Simulation summary

Formula & Symmetry & Method & Result \\
\hline
K$_6$MgS$_4$ & #186 & r²SCAN+rVV10 & valence-band hole effective mass within the ab plane 15 m_e; hole effective mass along c 2.4 m_e \\
scacchite (MnCl2) & R-3m & r²SCAN+U+rVV10 & valence-band hole effective mass within the ab plane 1.9 m_e \\
Na$_3$AlF$_6$ & #71 & r²SCAN & hole effective mass along c 3.7 m_e; a-axis hole mass m$_h$,a 5.0 m_e; hole mass along the b-axis 6.3 m_e \\
WNbCa$_2$N$_5$ & Cmc2$_1$ & r²SCAN & a-axis hole mass m$_h$,a 1.2 m_e; hole effective mass along c 2.0 m_e; hole mass along the b-axis 3.1 m_e \\
LaPaN$_2$Te & #107 & r²SCAN & valence-band hole effective mass within the ab plane 0.38 m_e; hole effective mass along c 1.5 m_e \\
SbCl$_3$F$_2$ & #82 & r²SCAN+rVV10 & valence-band hole effective mass within the ab plane 40 m_e \\
AmCl$_5$ & #2 & r²SCAN+rVV10 & effective mass of holes at 7° to the b-axis 1.1 m_e; hole effective mass m$_h$* at 2° from [100] 2.3 m_e \\
TlTmSe$_2$ & #166 & r²SCAN+rVV10 & valence-band hole effective mass within the ab plane 0.48 m_e; hole effective mass along c 0.15 m_e \\
CuAsTeSe & #160 & r²SCAN+rVV10 & valence-band hole effective mass within the ab plane 0.35 m_e; hole effective mass along c 0.56 m_e \\
C$_{13}$H$_{14}$O$_2$ & #4 & r²SCAN+rVV10 & a-axis hole mass m$_h$,a 1.5 m_e; hole mass along the b-axis 12 m_e; hole effective mass m$_h$* normal to the (001) plane 49 m_e \\
WMoS$_4$ & #187 & r²SCAN+rVV10 & valence-band hole effective mass within the ab plane 0.67 m_e; hole effective mass along c 0.88 m_e \\
Rb4CuSi2O7 & P-1 & r²SCAN & a-axis hole mass m$_h$,a 30 m_e \\